First-principles data

## intermetallic CaOs₂Al₃ in P4/mmm, #123
GGA-PBEsol results
E_form: -0.3 eV per atom

## La2RuN3 in Immm
r²SCAN results
E_form: -1.1 eV per atom

## Ca2PdZn in P21/m
r²SCAN results
E_form: -0.5 eV per atom

## KNb2O5 in C2/m
r²SCAN results
E_form: -2.7 eV per atom

## Ba6RhP in R-3
r²SCAN results
E_form: -0.4 eV per atom

## intermetallic IrAl₅ in Pmmm, #47
MACE-MPA-0 (machine-learned potential) results
E_form: -0.3 eV per atom

## intermetallic Co₂PtCu in Pmmm, #47
LDA results
E_form: 0.1 eV per atom

## Ag₂GeSiS₄ in Pmn2₁, #31
r²SCAN results
E_form: -0.4 eV per atom